Simulation summary

* Hg4ZnS4Se (R3m): PBEsol frequency of the lowest Γ-point optical mode (negative values denote imaginary frequencies) 20.27 cm^-1
* RuPtO$_{4}$ (Cmmm, No. 65), at 6 GPa: optPBE-vdW frequency of the lowest Γ-point optical mode (negative values denote imaginary frequencies) -66.20 cm^-1
* RbZnP (P4/nmm, No. 129): optPBE-vdW frequency of the lowest Γ-point optical mode (negative values denote imaginary frequencies) 37.48 cm^-1
* LiCd$_{2}$InSe$_{2}$S$_{2}$ (Fmm2, No. 42): PBEsol frequency of the lowest Γ-point optical mode (negative values denote imaginary frequencies) 56.27 cm^-1
* HfSiO$_{4}$ (hafnium silicate) (I4$_{1}$/amd, No. 141), +1% biaxial strain in the (001) plane: r2SCAN frequency of the lowest Γ-point optical mode (negative values denote imaginary frequencies) 154.2 cm^-1, mean clamped-ion dielectric constant 3.698, static refractive index n(0) averaged over directions 1.923, birefringence n$_{∥}$ − n$_{⊥}$ relative to the optic axis 0.059; vs measured: unstrained HfSiO4 (phase not stated): electronic permittivity 3.8
* SrCr2C2 (I4/mmm): PBEsol frequency of the lowest Γ-point optical mode (negative values denote imaginary frequencies) 87.27 cm^-1
* In2Ga2AsSbP2 (Pm), at 0.5 GPa: PET-OMAD-S (machine-learned potential) frequency of the lowest Γ-point optical mode (negative values denote imaginary frequencies) 41.82 cm^-1
* AuPt$_{2}$Zn (I-4m2, No. 119): PBEsol frequency of the lowest Γ-point optical mode (negative values denote imaginary frequencies) 93.13 cm^-1